DFT results

With r2SCAN meta-GGA, we obtain for Ca2Si5N8 (Cc, monoclinic) a calculated bandgap of 3.80 eV. When it is measured, the optical gap is 4.44 eV (monoclinic).
With r²SCAN+rVV10, we obtain for NpLa2Tl3Te6 (C2/m, monoclinic) a density of states effective mass for electrons of 2.5 m_e, a CB effective density of states at 300 K of 9.8e+19 per cm³, a gap to the next-higher conduction band in the same spin channel of 0.03 eV, a hole effective mass m_h* of 0.34 m_e, a m_dh* of 0.33 m_e and a hole effective density of states (Nv) at 300 K of 4.7e+18 per cm³.
With rSCAN, we obtain for PbAg2BaSi (I4mm, tetragonal) a calculated bandgap of 0.00 eV.
With r²SCAN+rVV10, we obtain for ordered Ta1.5Nb0.5Se (P4mm, tetragonal) a ⟨q_Bader⟩(Ta) of 0.40 e, a ⟨q_Bader⟩(Nb) of 0.72 e and a ⟨q_Bader⟩(Se) of -0.96 e.
With PBEsol+D3, we obtain for the (110) facet of ZnCd2Se3 (Cmc21, orthorhombic) (8.2 Å film) an E_vac − E_VBM of 5.86 eV.
Calculations on Mn3MgCuO8 (C2/m, monoclinic) with HSE06 hybrid DFT yield a calculated bandgap of 3.06 eV.
With r2SCAN meta-GGA, we obtain for SnPd4Sr2Sb3 (P-4m2, tetragonal) a ⟨q_Bader⟩(Sr) of 1.43 e, a ⟨q_Bader⟩(Pd) of -0.70 e, a ⟨q_Bader⟩(Sn) of 0.25 e and a ⟨q_Bader⟩(Sb) of -0.11 e.
Calculations on FeMn3P2 (Pmc21, orthorhombic) with r2SCAN meta-GGA (remark: metallic, and in good metals electrons carry most of the heat) yield a Pugh's ratio B/G of 1.71, a longitudinal speed of sound of 6.13 km s⁻¹, a transverse wave speed c_T of 3.51 km s⁻¹, an average sound speed v_avg of 3.90 km s⁻¹, a characteristic Debye temperature Θ of 506 K and a minimum lattice thermal conductivity κ_min of 1.4 W/m-K.
With r2SCAN meta-GGA, we obtain for ThSO7Te (P21/c, monoclinic) a 5p-projected electron count per Te site in the occupied bands of 1.9, a Te 5p-band center vs. VBM (occupied states) of -3.55 eV, a 3p-projected electron count per S site in the occupied bands of 1.2, a S 3p-band center vs. VBM (occupied states) of -6.15 eV, a 2p-projected electron count per O site in the occupied bands of 4.8 and an O 2p-band center vs. VBM (occupied states) of -2.39 eV.
Calculations on Mn7As10O18Br8 (P-1, triclinic) with r²SCAN+U+rVV10 yield an exfoliation energy (E_exf) of 15.5 meV Å⁻².
Calculations on Al4Au3Y2Si (P-4m2, tetragonal) with r2SCAN meta-GGA yield a minimum Au–Al interatomic distance of 2.43 angstrom, a minimum Al–Si interatomic distance of 2.56 angstrom and a minimum Y–Al interatomic distance of 3.22 angstrom.
With r2SCAN meta-GGA, we obtain for PdMgSr3O6 (R-3c, rhombohedral) a ⟨q_Bader⟩(Sr) of 1.59 e, a ⟨q_Bader⟩(Mg) of 1.74 e, a ⟨q_Bader⟩(Pd) of 1.35 e and a ⟨q_Bader⟩(O) of -1.31 e.
With HSE06+D3(BJ), we obtain for SnTiHfS6 (Cm, monoclinic) (remark: doubtful: it includes the strain energy of another functional's geometry) a formation energy referenced to the C2/m phases of HfSn2S6 and HfTi2S6 of 20.46 meV/atom.
Calculations on AlFe3Tb2 (R-3m, rhombohedral) with r²SCAN+DMFT at 600 K with a fixed double counting yield a resistivity change with the assumed scattering rate scaled by 0.1 of 14 % and a κ_e(600 K) from paramagnetic DMFT of 13.8 W/m-K.
Calculations on Hf5CN3F (R3m, rhombohedral) (no spin) with r2SCAN meta-GGA yield a ρ of 11.60 g/cm³, a cohesive energy per atom of 7.15 eV/atom and a density of states at the Fermi level of 0.449 per eV per atom.
With r²SCAN+U, we obtain for HfNi2BaO6 (C2, monoclinic) a maximum local magnetic moment of 1.67 μB, a J_s of 0.00 T and an energy gain of the FM state over the most stable alternative spin configuration of -1 meV per magnetic atom.